Calculated properties

Compound & Symmetry & Functional & Remark & Result \\
\hline
cubic LiScIn₂F₆ & Fm3̄m, No. 225 & r²SCAN+rVV10 & - & unit-cell volume (Z = 4) 563.6 Å³ \\
rhombohedral CaMnS₂ & R3m, No. 160 & SevenNet-0 (machine-learned potential) & not the ground state & volume of the unit cell (hexagonal axes, 12 atoms) 318.8 Å³; volume per atom 26.56 Å³ \\
orthorhombic TiCoNi₂Al₂ & Amm2, No. 38 & SevenNet-l3i5 (machine-learned potential) & doubtful: it relaxed to a cell whose proportions differ from the given one's by over 8% & volume of the conventional unit cell (12 atoms) 147.5 Å³ \\
tetragonal MgSc₂SiN₄ & I4̄2m, No. 121 & PET-OMat-S+D3(BJ) (machine-learned potential) & - & volume of the unit cell (16 atoms) 200.2 Å³; volume per atom 12.51 Å³ \\